Simulation summary

1. tetragonal FeRh3Al2 (P4/mmm), uniaxial [100] strain of -3%: HISS density of states N(E) averaged over approximately EF ± 0.2 eV 0.159 states/eV per atom, DOS spin polarization near EF -30.62 %, largest atomic spin magnetic moment 3.600 μ_B, energy relative to the unstrained structure -3.332 meV per atom, uniaxial stress σ (positive in tension) -7.098 GPa
2. tetragonal FeNi2Ag (P4/mmm), at the lattice parameters of FePd2Ag: PBEsol density of states N(E) averaged over approximately EF ± 0.2 eV 0.935 states/eV per atom, mean magnitude of the group velocity on the Fermi surface 3.177 10⁵ m/s, DOS spin polarization near EF -62.75 %, largest atomic spin magnetic moment 2.870 μ_B, magnetocrystalline anisotropy K per atom (K > 0 for an easy axis) -0.087 meV per atom, MAE per unit volume (positive for easy-axis anisotropy) -0.964 MJ/m³